Formula & Symmetry & Theory & Result \\
\hline
monoclinic La3Y2LuSb3As3 & Cm & hybrid DFT (HSE06) & unit-cell volume (Z = 2) 702.0 Å³ \\
trigonal rubidium lithium molybdate (RbLiMoO4) & P31c & MACE-MPA-0+D3(BJ) (machine-learned potential) & unit-cell volume 256.7 Å³; number of formula units Z 2; volume per atom 18.34 Å³ \\
orthorhombic PuOF2 & Cmc2_1 & r2SCAN+rVV10 & unit-cell volume (16 atoms) 188.3 Å³ \\
orthorhombic CsBi3Se5 & Pnma & HSEsol & unit-cell volume (36 atoms) 1151 Å³ \\
monoclinic HfNb31Ge15B & Cm & DFT (r2SCAN) & unit-cell volume 1631 Å³; number of formula units Z 2 \\
hexagonal RbCsY2Se4 & P-6m2 & PET-OMAD-S (machine-learned potential) & unit-cell volume 242.4 Å³; number of formula units Z 1 \\
KFeRuF6 & Imma & PBE+U & unit-cell volume 586.8 Å³; number of formula units Z 4; volume per atom 16.30 Å³ \\
orthorhombic Sc3Ru2Co & Cmmm & DFT (PBEsol) & unit-cell volume 185.4 Å³; number of formula units Z 2 \\
hexagonal Zn4InGaO7 & P6_3/mmc & MACE-MPA-0 (machine-learned potential) & unit-cell volume (Z = 2) 321.1 Å³ \\
monoclinic RbLiZrSe3 & P2_1/m & r2SCAN+rVV10 & unit-cell volume 322.3 Å³; number of atoms in the cell 12; volume per atom 26.86 Å³ \\
rhombohedral AuAg2Sn2Sb & R-3m & r2SCAN+SOC & unit-cell volume (hexagonal axes, Z = 3) 426.7 Å³ \\
cubic Sc4P3Se & Pm-3m & MS2 & unit-cell volume 152.6 Å³; number of atoms in the cell 8 \\